First-principles data

- YFe2C2 [I4/mmm]: PBEsol bulk modulus 178 GPa
- Sr2Au [Pnnm, orthorhombic]: r2SCAN bulk modulus 23 GPa
- BaInGa2Ge [C2, monoclinic]: MACE-MPA-0 (machine-learned potential) (remark: doubtful: it relaxed to a cell whose proportions differ from the given one's by over 8%) bulk modulus 41 GPa
- Ti6IrSb [Pm-3, cubic]: r2SCAN bulk modulus 144 GPa
- Co4Pt3 [I4/mmm]: r2SCAN bulk modulus 233 GPa
- Sr2AgO2I [R-3m, rhombohedral]: PBEsol bulk modulus 50 GPa
- Cu2HgSiS2Te2 [Fmm2]: PET-OMAD-S (machine-learned potential) bulk modulus 60 GPa
- YCoAl5 [P4/mmm]: HSE06 bulk modulus 100 GPa
- Sc5ZnIn4 [P4/mmm, tetragonal]: r2SCAN bulk modulus 74 GPa
- Sr2MnMoO6 [I4/m, tetragonal]: r²SCAN+U bulk modulus 155 GPa
- MnNiRh2 [P4/mmm, tetragonal]: r2SCAN bulk modulus 209 GPa
- LaZn4 [Cmcm, orthorhombic]: r2SCAN bulk modulus 75 GPa
- Mn3CrSn2(PO4)6 [P1]: r²SCAN+U bulk modulus 139 GPa
- Rb5Cd2Tl11 [Amm2, orthorhombic]: r2SCAN bulk modulus 14 GPa
- Sc4SiSe3 [I4/mmm, tetragonal]: r2SCAN bulk modulus 85 GPa
- Tl2InAlP4 [I-4, tetragonal]: r²SCAN+rVV10 bulk modulus 69 GPa
- Pt2Te3 [P63/mmc, hexagonal]: LDA bulk modulus 83 GPa
- yttrium nickel borocarbide (YNi2B2C) [I4/mmm, tetragonal]: RPBE bulk modulus 172 GPa [experimental value: bulk modulus = 200 GPa (298 K, compression under pressure)]
- Au7In2Ga2 [C2/m, monoclinic]: PBEsol bulk modulus 102 GPa
- HfZrO4 [P21/c]: r2SCAN bulk modulus 220 GPa
- Sc2HfPt9 [P4/mmm, tetragonal]: r2SCAN bulk modulus 229 GPa
- Hg3Te2S [Imm2, orthorhombic]: r²SCAN+rVV10 bulk modulus 48 GPa
- double perovskite La2MgSnO6: r²SCAN+rVV10 bulk modulus 152 GPa
- TlBi3O4Br2 [Amm2, orthorhombic]: r2SCAN bulk modulus 41 GPa